| formula | symmetry | system | theory | result |
|---|---|---|---|---|
| ordered Hg0.5Cd0.5Se | R3m, No. 160 | - | MACE-MPA-0 (machine-learned potential) | frequency of the lowest Γ-point optical mode (negative values denote imaginary frequencies) 20.49 1/cm |
| TlInS | Cmcm | -2.4% biaxial strain in the (001) plane | PET-OMAD-S (machine-learned potential) | frequency of the lowest Γ-point optical mode (negative values denote imaginary frequencies) 16.29 1/cm |
| ordered Ti0.2Zr0.8 | R-3m, No. 166 | - | PET-OMat-S (machine-learned potential) | frequency of the lowest Γ-point optical mode (negative values denote imaginary frequencies) -96.97 1/cm |
| Lu4Pd3PtBi4 | P-43m | - | hybrid DFT (HSE06) | frequency of the lowest Γ-point optical mode (negative values denote imaginary frequencies) 76.99 1/cm |
| Cu2SnTe3 | Imm2 | +3% biaxial strain in the (010) plane, other dimensions held | PET-OMAD-S (machine-learned potential) | frequency of the lowest Γ-point optical mode (negative values denote imaginary frequencies) 44.88 1/cm |
| HfTaSe2Te2 | P2/m, No. 10 | - | BEEF-vdW | frequency of the lowest Γ-point optical mode (negative values denote imaginary frequencies) 66.98 1/cm |
| RuW2AlN4 | P3m1, No. 156 | - | PET-OMat-S (machine-learned potential) | frequency of the lowest Γ-point optical mode (negative values denote imaginary frequencies) 54.40 1/cm |
| V3Mo2 | R-3m, No. 166 | at 6 GPa | DFT (r2SCAN) | frequency of the lowest Γ-point optical mode (negative values denote imaginary frequencies) 213.5 1/cm |
| ZnAlPSe | R3m, No. 160 | +2.4% biaxial strain in the (0001) plane, other dimensions held | DFT-PBEsol | frequency of the lowest Γ-point optical mode (negative values denote imaginary frequencies) 79.80 1/cm |
| hexabromodisilane | R-3, No. 148 | at 3 GPa | rVV10 | frequency of the lowest Γ-point optical mode (negative values denote imaginary frequencies) 42.00 1/cm |
| La4S2TeSeH4 | C2/m, No. 12 | +0.8% biaxial strain in the (001) plane | DFT (r2SCAN) | frequency of the lowest Γ-point optical mode (negative values denote imaginary frequencies) 80.93 1/cm; relative permittivity ε_r (electronic contribution, averaged over directions) 7.279; direction-averaged n(0) 2.698 |
| TaW2N3 | P4/mmm, No. 123 | - | hybrid DFT (HSE06) | frequency of the lowest Γ-point optical mode (negative values denote imaginary frequencies) 114.2 1/cm |
| LaTeBr | P4/nmm, No. 129 | on the lattice of LaTeCl | DFT (r2SCAN) | frequency of the lowest Γ-point optical mode (negative values denote imaginary frequencies) 65.45 1/cm |
| Hg2CdZnTe4 | I-4 | - | PET-OMAD-S (machine-learned potential) | frequency of the lowest Γ-point optical mode (negative values denote imaginary frequencies) 22.31 1/cm; average lattice thermal conductivity at 300 K 1.205 W/mK; 300 K lattice thermal conductivity (LTC) transverse to the c axis 1.232 W/mK; κ_ph ∥ c at 300 K 1.151 W/mK; directionally averaged lattice thermal conductivity at 300 K without isotope scattering 1.207 W/mK |
| beta-selenium dioxide | - | +1.6% biaxial strain in the (001) plane, other dimensions held | r2SCAN+D3(BJ) | frequency of the lowest Γ-point optical mode (negative values denote imaginary frequencies) 40.31 1/cm |
| silicon tetrachloride | I-42m, No. 121 | - | r2SCAN+D3(BJ) | frequency of the lowest Γ-point optical mode (negative values denote imaginary frequencies) 57.92 1/cm |
| Mg2EuAs2 | P-3m1, No. 164 | - | DFT-PBEsol | frequency of the lowest Γ-point optical mode (negative values denote imaginary frequencies) 104.1 1/cm |
| AlB3Sb4 | R3m | - | DFT-PBEsol | frequency of the lowest Γ-point optical mode (negative values denote imaginary frequencies) 44.05 1/cm |
| TiMnRhGe | F-43m, No. 216 | - | DFT (r2SCAN) | frequency of the lowest Γ-point optical mode (negative values denote imaginary frequencies) 215.0 1/cm |
| 4Hb-TaS2 | P63/mmc | +0.5% biaxial strain in the (0001) plane | r2SCAN+D3(BJ) | frequency of the lowest Γ-point optical mode (negative values denote imaginary frequencies) 19.42 1/cm |
| Cu2IrZn | P4/mmm, No. 123 | - | hybrid DFT (HSE06) | frequency of the lowest Γ-point optical mode (negative values denote imaginary frequencies) 139.9 1/cm |
| CdZrSeO6 | P312 | on the lattice of CdTiSeO6 | MACE-MPA-0 (machine-learned potential) | frequency of the lowest Γ-point optical mode (negative values denote imaginary frequencies) -86.53 1/cm |
| MnAu2Ga | Fm-3m | +2.4% uniaxial strain along [110], other dimensions held | hybrid DFT (HSE06) | frequency of the lowest Γ-point optical mode (negative values denote imaginary frequencies) 63.18 1/cm |
| CuZnAs | P63mc, No. 186 | +0.8% biaxial strain in the (11-20) plane | PET-MAD-S 1.6 (machine-learned potential) | frequency of the lowest Γ-point optical mode (negative values denote imaginary frequencies) 30.18 1/cm |